Ir4Pd4Ge3Si5 (Pm) | GGA-PBEsol | volume of the unit cell 236.8 Å³ | number of atoms in the cell 16
Fe$_{3}$CuZn$_{4}$ intermetallic (Im$\bar{3}$m) | GGA-PBE (remark: not the ground state) | volume of the unit cell (16 atoms) 206.6 Å³ | volume per atom 12.91 Å³
Ti$_{2}$MnGa intermetallic (P4/mmm) | r²SCAN | volume of the unit cell (Z = 1) 62.52 Å³
PbTi$_{2}$SnO$_{6}$ (lead titanium tin oxide) (P4/mmm) | GGA-PBEsol | volume of the unit cell 119.7 Å³ | number of formula units Z 1
Ag2ZnSiSe2S2 (C2) | MS-PBEl | volume of the unit cell 364.5 Å³ | number of formula units Z 2
TlGeP (P3m1) | r2SCAN+SOC | volume of the unit cell 154.7 Å³ | number of atoms in the cell 6
CdI$_{2}$ (cadmium iodide) (R$\bar{3}$m) | r2SCAN+D3(BJ)-ATM | volume of the unit cell (hexagonal axes, Z = 15) 1644 Å³
AuPbSeF (P4/nmm) | vdW-DF3-opt1 | volume of the unit cell 157.0 Å³ | number of formula units Z 2
SrPdIn$_{4}$ intermetallic (Cmcm) | r²SCAN | volume of the unit cell (Z = 4) 592.6 Å³
Y2HfGeO7 (Cm) | GGA-PBEsol | volume of the unit cell 329.7 Å³ | number of atoms in the cell 22
AgCl$_{3}$ (silver chloride) (C2) | GGA-PBE | volume of the unit cell 249.8 Å³ | number of atoms in the cell 8
Ag$_{4}$HfTe$_{4}$ (silver hafnium telluride) (Pbam) | r²SCAN | volume of the unit cell 492.1 Å³ | number of formula units Z 2
HfAgSi$_{2}$ (hafnium silver silicide) (P4/nmm) | MS0 | volume of the unit cell 131.3 Å³ | number of atoms in the cell 8 | volume per atom 16.42 Å³
Ga$_{2}$TaO$_{5}$ (gallium tantalum oxide) (P2$_{1}$/c) | r²SCAN | volume of the unit cell 761.6 Å³ | number of atoms in the cell 64
Hg$_{3}$Zn intermetallic (I4/mmm) | GGA-PBEsol | volume of the unit cell 167.6 Å³ | number of atoms in the cell 8 | volume per atom 20.96 Å³
KScS$_{2}$ (potassium scandium sulfide) (P$\bar{3}$m1) | GGA-PBEsol | volume of the unit cell 90.39 Å³ | number of atoms in the cell 4
Rh3Co7 (Amm2) | r²SCAN | volume of the unit cell (Z = 2) 237.0 Å³ | volume per atom 11.85 Å³
Ba$_{2}$Pd$_{2}$Sn intermetallic (Fdd2) | r²SCAN | volume of the unit cell (40 atoms) 1140 Å³
SbBN$_{2}$ (C2/m) | rev-vdW-DF2 | volume of the unit cell 195.2 Å³ | number of formula units Z 4
K4O3 (P4/mbm) | GGA-PBE | volume of the unit cell 298.2 Å³ | number of formula units Z 2 | volume per atom 21.30 Å³
TiSi$_{3}$C$_{4}$ (P3m1) | PET-OMAD-S (machine-learned potential) | volume of the unit cell (8 atoms) 87.92 Å³
Hf$_{3}$WC$_{4}$ (hafnium tungsten carbide) (Pm$\bar{3}$m) | LAK | volume of the unit cell 95.78 Å³ | number of atoms in the cell 8
AuAlSe2 (I-42d) | r²SCAN | volume of the unit cell 386.6 Å³ | number of atoms in the cell 16 | volume per atom 24.17 Å³
Be$_{3}$SiB$_{2}$ (P4$_{2}$/nmc) | r²SCAN | volume of the unit cell 410.4 Å³ | number of formula units Z 8 | volume per atom 8.550 Å³